{"compound": "Mg3In2GaAs3Se3", "space_group": "P3m1", "method": "HSE06", "net moment per formula unit [μB]": 0.00}
{"compound": "BaIrO3", "space_group": "Pm-3m", "method": "SCAN", "remark": "in its own antiferromagnetic order", "magnetic moment [μB/formula unit]": 0.00}
{"compound": "CsNi2F6", "space_group": "Fd-3m", "method": "r²SCAN", "total magnetic moment [μB per formula unit]": 3.00}
{"compound": "Ir2VO7", "space_group": "C2/c", "method": "r2SCAN+rVV10", "net magnetic moment [μB per formula unit]": 1.05}